Computed values

Cs2MgSnP2 in P-4m2 by DFT (PBEsol) → cell volume 250.2 Å³, number of atoms in the cell 6, volume per atom 41.70 Å³
orthorhombic KNa4FeO4 in Pbca by r²SCAN+U → unit-cell volume (Z = 8) 1173 Å³
monoclinic BaCaB4C4 in P2/c by DFT (r2SCAN) → volume of the unit cell 244.4 Å³, number of atoms in the cell 20
rhombohedral Tl3AsSe3 (thallium arsenic selenide) in R3m by PET-OMat-S (machine-learned potential) → volume of the unit cell (hexagonal axes, 21 atoms) 658.8 Å³
BaCrF6 in R-3m by r²SCAN+rVV10 → unit-cell volume (hexagonal axes, Z = 3) 326.0 Å³
cubic Ba3SrO4 in Pm-3m by hybrid DFT (HSE06) → conventional cell volume 162.0 Å³, number of formula units Z 1
In8SeS7 in Cm by PBEsol+D3 → unit cell volume 732.0 Å³, number of atoms in the cell 32
β-iron monoboride by CHGNet 0.3.0 (machine-learned potential) → unit cell volume 63.94 Å³, number of atoms in the cell 8
hawleyite (cadmium monosulfide) by PBEsol+D3(BJ) → unit cell volume 194.0 Å³, number of formula units Z 4
monoclinic Mg2Cd2Zn2TeSe5 in Pm by PET-OMat-S (machine-learned potential) → volume of the conventional unit cell 335.2 Å³, number of formula units Z 1
Cs2HfWCl6 in P-3m1 by DFT (PBE) → unit cell volume 290.9 Å³, number of atoms in the cell 10
cubic AlSb (aluminium antimonide) in F-43m by r²SCAN+SOC → unit cell volume (Z = 4) 236.5 Å³
trigonal LaInGa in P3m1 by DFT (r2SCAN) → unit-cell volume (3 atoms) 80.48 Å³
monoclinic GaAl3PAs3 in Pm by DFT (PBEsol) → cell volume 177.7 Å³, number of atoms in the cell 8
trigonal Ti2SiGe3 in P3m1 by optB86b-vdW → cell volume V 143.3 Å³, number of formula units Z 1
tetragonal Ca2Au3AlGe4 in P-4m2 by DFT (r2SCAN) → volume of the conventional unit cell 201.2 Å³, number of atoms in the cell 10
tetragonal CSi7 in P-4m2 by DFT (LDA) → volume of the conventional unit cell 136.9 Å³, number of formula units Z 1
cubic TiWIrAl in F-43m by DFT (LDA) → cell volume V 227.5 Å³, number of formula units Z 4
orthorhombic HfCrSn2 in Cmcm by DFT (r2SCAN) → volume of the unit cell 343.0 Å³, number of formula units Z 4
ferroelectric lithium metaniobate in R3c by MACE-MPA-0 (machine-learned potential) → cell volume (hexagonal axes, 30 atoms) 335.4 Å³, volume per atom 11.18 Å³
orthorhombic ZrSnO4 in Cmmm by DFT (PBEsol) → conventional cell volume (Z = 2) 150.0 Å³
orthorhombic SbF3 (Swarts reagent) in Ama2 by r²SCAN+rVV10 → unit cell volume (16 atoms) 248.3 Å³
rhombohedral Ba3ZnO4 in R-3c by rigid-ion Morse (force field) → cell volume V (hexagonal axes, Z = 6) 907.6 Å³
LiMnCu6 in Fm-3m by DFT (r2SCAN) → unit cell volume (Z = 4) 384.3 Å³
tetragonal Mg2AgSn2 in I41/amd by DFT (PBEsol) → unit cell volume (20 atoms) 461.3 Å³
CaZnFe2Ti4O12 in Immm by r²SCAN+U → cell volume V 416.4 Å³, number of atoms in the cell 40
trigonal Mo2SSe3 in P3m1 by r²SCAN+rVV10 → cell volume 119.8 Å³, number of formula units Z 1, volume per atom 19.97 Å³
monoclinic Li2TcBr6 in C2/m by r²SCAN+rVV10 → unit-cell volume 463.0 Å³, number of atoms in the cell 18
Sr2TiNbO6 in I4/m by DFT (PBE) → unit cell volume 255.9 Å³, number of formula units Z 2, volume per atom 12.79 Å³
orthorhombic La2TcC2 in Pnma by DFT (r2SCAN) → unit cell volume 385.8 Å³, number of formula units Z 4
CaY2Se4 in Imma by DFT (PBEsol) → volume of the unit cell (Z = 4) 763.6 Å³
triclinic Ni3In2Bi5 in P-1 by r²SCAN+rVV10 → unit cell volume 2088 Å³, number of formula units Z 8